strontium calcium titanium oxide (Sr2CaTi3O9) (Cmmm) | SevenNet-0 (machine-learned potential) | unit cell volume 363.0 Å³ | number of formula units Z 2
CdZnSSe (R3m) | AM05 | unit-cell volume (hexagonal axes, 12 atoms) 291.1 Å³ | volume per atom 24.26 Å³